r²SCAN+U predicts that LiFePdF6 (P312) has a volume of the conventional unit cell (9 atoms) of 107.3 Å³.
r2SCAN gives V5Al2H2 (C2/m) a volume of the conventional unit cell (18 atoms) of 208.3 Å³.
PBE gives LaAsSe3 (P2_1/m) a volume of the conventional unit cell (10 atoms) of 261.2 Å³.
PBEsol gives Ga5N3As2 (C2) a volume of the conventional unit cell of 301.4 Å³ and a number of formula units Z of 2.
r2SCAN gives Mn2AlIn (P4/mmm) (remark: doubtful) a volume of the conventional unit cell of 64.70 Å³, a number of formula units Z of 1 and a volume per atom of 16.17 Å³.
r²SCAN+rVV10 gives Rb2SiBrCl5 (I4mm) a volume of the conventional unit cell (18 atoms) of 477.4 Å³.
MACE-MPA-0 (machine-learned potential) gives WTi3Si2V2 (Pm) (remark: doubtful) a volume of the conventional unit cell (Z = 1) of 117.6 Å³.
SevenNet-l3i5 (machine-learned potential) gives MnFe2Pd4Pt5 (Pmm2) a volume of the conventional unit cell of 180.1 Å³ and a number of formula units Z of 1.
r²SCAN+rVV10 predicts that Ag2SnF7 (C2/c) has a volume of the conventional unit cell of 522.0 Å³ and a number of atoms in the cell of 40.
r2SCAN predicts that Mn7Fe2O6 (C2/m) has a volume of the conventional unit cell (Z = 2) of 351.7 Å³.
rigid-ion Morse (force field) gives Sc2MnTiO6 (R3) a volume of the conventional unit cell (hexagonal axes, Z = 3) of 343.6 Å³ and a volume per atom of 11.45 Å³.
PBE predicts that Pb2SnTiO6 (Pmm2) has a volume of the conventional unit cell of 137.3 Å³ and a number of atoms in the cell of 10.